DFT results

Formula	Symmetry	Case	Method	Result
CoPt2Al4	R-3m, no. 166	-	r2SCAN meta-GGA	chroma √(a*² + b*²) 8; lightness L* 80; color coordinate a* -1; colour coordinate b* 8; minimum plasma energy over polarizations 3.19 eV; ratio of the second-largest to the largest principal plasma energy 0.78
spurrite Ca5Si2O8(CO3)	-	(10-1) facet, top layer 2 Ca, then CaO2	r2SCAN meta-GGA	surface LUMO depth below the bulk conduction band minimum 1.64 eV; isotropic surface stress f (tensile positive) -0.4 N/m
CoNi2PdN	P4/mmm, no. 123	-	r2SCAN+SOC	m_L(Ni) with spins along the c direction 0.038 Bohr magnetons; m_L(N) with spins along the c direction 0.000 Bohr magnetons; orbital moment per Ni atom (M ∥ a) 0.038 Bohr magnetons
ZnYPd2	P4/mmm, no. 123	-	HSE06 hybrid DFT	Debye temperature from elastic wave velocities 265.6 K